First-principles data

Within r2SCAN with spin–orbit coupling, positive charge carriers (holes) in RbOH·H2O (space group Cmc21) (remark: The holes are so heavy that they may hop rather than move in bands, which the calculation assumes) is found to have a thermoelectric power at 900 K and a carrier density of 1e+18 cm⁻³ of 934 μV K⁻¹, a thermoelectric power at 900 K and a carrier density of 1e+19 cm⁻³ of 736 μV K⁻¹, a thermoelectric power at 900 K and a carrier density of 1e+20 cm⁻³ of 537 μV K⁻¹ and a thermoelectric power at 900 K and a carrier density of 1e+21 cm⁻³ of 338 μV K⁻¹.

MgPdNiIn (space group F-43m) was studied in PET-OMat-S (machine-learned potential), where its lowest zone-centre optic mode frequency (negative when imaginary) equals 108.0 cm-1.

Within DFT-r2SCAN, Ca2Rh3As (space group R-3m) (+0.5% biaxial strain in the (0001) plane) is found to have a lowest zone-centre optic mode frequency (negative when imaginary) of 90.32 cm-1.

Sc6IrO12 (space group R-3) was studied in DFT-r2SCAN, where its n(Sc 3d) per atom summed over filled states equals 1.2, its barycentre of the filled part of the Sc 3d band referenced to the valence band edge E_v equals -2.93 eV, its n(Ir 5d) per atom summed over filled states equals 6.0, its barycentre of the filled part of the Ir 5d band referenced to the valence band edge E_v equals -4.97 eV, its n(O 2p) per atom summed over filled states equals 4.9 and its barycentre of the filled part of the O 2p band referenced to the valence band edge E_v equals -2.56 eV.

Tl2OsBr6 (space group I4/mmm) was studied in r2SCAN+rVV10, where its average atomic basin volume of thallium from Bader analysis equals 30.7 Å3, its average atomic basin volume of osmium from Bader analysis equals 15.1 Å3 and its average atomic basin volume of bromine from Bader analysis equals 31.2 Å3.

SrTaON2 (space group C2/m) was studied in DFT-r2SCAN, where its E above hull equals 95 meV per atom, its crystal binding energy relative to isolated atoms equals 6.26 eV/atom, its crystallographic density D_x equals 6.52 g/cm3 and its SOC-corrected formation energy equals -1.818 eV/atom.

Within DFT-r2SCAN, PaZrCo2 (space group Amm2) is found to have a D(E_F) with spin-orbit interaction of 0.73 per eV per atom.

Fe4Co8Al3Si (space group R-3m) was studied in DFT-r2SCAN, where its slope of ln(magnetic moment) vs. ln(volume) equals 0.33 and its bulk modulus (K) equals 212 GPa.